DFT results

Task: estimate the r²SCAN result for a-Fe$_{0.68}$P$_{0.23}$Co$_{0.09}$ (remark: a learned potential made the glass).
Answer: vibrational entropy at 300 K 3.34 k_B per atom and zero-point energy 41.1 meV/atom

Experiment gives Ag2O2 (P21/c) a standard entropy of 117 J/(mol K) (single crystal, 298 K). Experiment gives AgO (P21/c) a heat capacity of 44 J/(mol K) (298 K).
Q: What does r²SCAN give for AgO [P4$_{2}$/mmc, no. 131]?
A: The lowest optical phonon at the zone centre (negative if imaginary) is 115.9 cm⁻¹, the mean linear thermal expansion coefficient at 300 K is 3.139 10⁻⁶/K, the mean Grüneisen parameter at 300 K is 0.413, the heat capacity at constant pressure at 300 K is 44.24 J/(mol K) and the entropy at 298.15 K is 59.26 J/(mol K).